crystal	space group	method	frequency of the lowest Γ-point optical mode (negative values denote imaginary frequencies) [1/cm]
Co2MnSn	Fm-3m	r²SCAN	209.1